MACE-MPA-0 (machine-learned potential) gives Ag1 Au1 In2 Ni2 (space group Amm2, no. 38) a heat of formation of -0.08 eV per atom.
PBEsol predicts that Al2 Co2 Cu1 Ni1 Zr2 (space group R3m, no. 160) has a heat of formation of -0.48 eV per atom.
r2SCAN predicts that RbZn2AsH2 (space group Cmcm) has a heat of formation of -0.27 eV per atom.
PBEsol gives C2 Mo3 P2 Ti1 (space group P3m1, no. 156) a heat of formation of -0.54 eV per atom.